Calculated properties

| compound | space group | theory | result |
|---|---|---|---|
| monoclinic Ge2NiRu | P21, No. 4 | MACE-MPA-0 (machine-learned potential) | conventional cell volume 109.4 Å³; number of atoms in the cell 8 |
| tetragonal Ac2MnO4 | I4/mmm, No. 139 | r²SCAN+rVV10 | conventional cell volume (Z = 2) 225.8 Å³ |
| orthorhombic MnP4Pd3Rh3 | Amm2, No. 38 | GGA-PBE | conventional cell volume (Z = 2) 313.9 Å³; volume per atom 14.27 Å³ |
| orthorhombic GeSn | F222, No. 22 | PET-MAD-S 1.6 (machine-learned potential) | conventional cell volume 557.3 Å³; number of formula units Z 12 |
| cubic La6OSSc2 | Fm-3m, No. 225 | GGA-PBEsol | conventional cell volume (40 atoms) 1160 Å³; volume per atom 28.99 Å³ |
| NbWCN | P3m1 | rSCAN | conventional cell volume 43.05 Å³; number of atoms in the cell 4 |
| cubic NbSnTiV | F-43m, No. 216 | GGA-PBEsol | conventional cell volume (Z = 4) 264.3 Å³ |
| RhPt2Zn | Cmmm | r²SCAN | conventional cell volume (8 atoms) 114.9 Å³ |
| orthorhombic FeIn12Os3 | Amm2, No. 38 | GGA-PBEsol | conventional cell volume (32 atoms) 694.9 Å³ |
| cubic ordered Ga0.25In0.75N | P-43m, No. 215 | revPBE | conventional cell volume (8 atoms) 124.2 Å³; volume per atom 15.53 Å³ |
| hexagonal AgZn7 | P-6m2, No. 187 | PET-OMAD-S (machine-learned potential) | conventional cell volume (8 atoms) 113.1 Å³; volume per atom 14.14 Å³ |
| rhombohedral ordered GaP0.2As0.8 | R3m, No. 160 | PET-OMat-S (machine-learned potential) | conventional cell volume (hexagonal axes) 696.3 Å³; number of atoms in the cell 30; volume per atom 23.21 Å³ |
| rhombohedral Co4MoTi3 | R-3m, No. 166 | r²SCAN | conventional cell volume (hexagonal axes, 24 atoms) 321.2 Å³ |
| tetragonal Ba15CaSr4 | P4/mmm, No. 123 | r²SCAN | conventional cell volume 1235 Å³; number of formula units Z 1; volume per atom 61.76 Å³ |
| NaVTeO6 | R3 | r²SCAN | conventional cell volume (hexagonal axes) 304.6 Å³; number of atoms in the cell 27 |
| rhombohedral I6In2LaRb | R3, No. 146 | r²SCAN+SOC | conventional cell volume (hexagonal axes) 1506 Å³; number of formula units Z 3 |
| monoclinic GeS (germanium monosulfide) | P21/m, No. 11 | rev-vdW-DF2 | conventional cell volume (Z = 2) 85.04 Å³; volume per atom 21.26 Å³ |
| monoclinic Sn3Te8Zr | Cm, No. 8 | rev-vdW-DF2 | conventional cell volume 759.5 Å³; number of atoms in the cell 24; volume per atom 31.65 Å³ |
| rhombohedral Bi8Se3 | R-3m, No. 166 | r²SCAN+rVV10 | conventional cell volume (hexagonal axes) 1067 Å³; number of formula units Z 3 |
| orthorhombic Al2O5Zn2 | Ima2, No. 46 | rigid-ion Morse (force field) | conventional cell volume 342.3 Å³; number of formula units Z 4 |
| tetragonal Ca2CdH6 | I4/mmm, No. 139 | LDA | conventional cell volume (Z = 2) 188.2 Å³; volume per atom 10.45 Å³ |
| tetragonal AlAuSe2 | I-42d, No. 122 | r²SCAN | conventional cell volume (Z = 4) 386.6 Å³ |
| orthorhombic FeMn4Pd | Amm2, No. 38 | MACE-MPA-0 (machine-learned potential) | conventional cell volume 145.9 Å³; number of formula units Z 2 |
| HfZrSn2O8 | Pmmm | PET-OMat-S (machine-learned potential) | conventional cell volume 153.4 Å³; number of formula units Z 1; volume per atom 12.78 Å³ |
| elpasolite CLLC | - | r²SCAN+rVV10 | conventional cell volume 1197 Å³; number of formula units Z 4; volume per atom 29.92 Å³ |
| cubic PdSi (palladium monosilicide) | Fm-3m, No. 225 | GGA-PBE | conventional cell volume (Z = 4) 129.7 Å³; volume per atom 16.22 Å³ |
| monoclinic Br5CdFeRb | C2/c, No. 15 | r²SCAN+U+rVV10 | conventional cell volume 1034 Å³; number of atoms in the cell 32 |
| rhombohedral Cr2Ta3 | R-3m, No. 166 | GGA-PBEsol | conventional cell volume (hexagonal axes) 225.9 Å³; number of formula units Z 3 |
| Ti3Se5Te | P3m1 | r²SCAN+rVV10 | conventional cell volume (9 atoms) 206.3 Å³ |
| trigonal C8PbSnTi7V2 | P3m1, No. 156 | r²SCAN | conventional cell volume 224.2 Å³; number of atoms in the cell 19 |
| trigonal Cl6IrLiTl2 | P-3m1, No. 164 | r²SCAN+rVV10 | conventional cell volume (Z = 1) 238.2 Å³ |
| tetragonal As2Co2Eu | I4/mmm, No. 139 | GGA-PBE | conventional cell volume 169.3 Å³; number of formula units Z 2; volume per atom 16.93 Å³ |